- Al4PAs3 (space group Amm2, #38), neutral point defect V_As (site 2 of 2), 32-site supercell: DFT (PBEsol) (remark: doubtful: the moment doesn't fit the electron count, so bands are partly filled on this k-mesh) net spin magnetization integrated over the cell 0.556 μ_B, largest single-site spin moment (m_max) 0.048 μ_B
- double perovskite Ba2MgWO6 (space group Fm-3m, #225), neutral point defect Mg_i, 30-site supercell: DFT (r2SCAN) (remark: doubtful) net spin magnetization integrated over the cell 2 μ_B, largest single-site spin moment (m_max) 0.772 μ_B
- CsK3Br4 (space group Im-3m, #229), point defect S_Br, on 1 of 16 sublattice sites: DFT (LDA) net spin magnetization integrated over the cell 1 μ_B, largest single-site spin moment (m_max) 0.840 μ_B
- Ge5Si7 (space group Cm, #8), neutral point defect V_Si (site 5 of 7), 36-site supercell: DFT (PBE) (remark: doubtful) net spin magnetization integrated over the cell 0.333 μ_B, largest single-site spin moment (m_max) 0.203 μ_B